DFT results

Rh15Ir2Pt19 (space group Cm) (middle pair) was studied in HSE (remark: doubtful: it includes the strain energy of another functional's geometry), where its defect pairing energy (negative when pairing is favourable) equals 0.042 eV.
Within CHGNet 0.3.0 (machine-learned potential), Ge₆InSi₄Sn₅ (space group P1) (small pair separation) (remark: doubtful: it relaxed to a cell whose proportions differ from the given one's by over 8%) is found to have a defect pairing energy (negative when pairing is favourable) of 0.135 eV.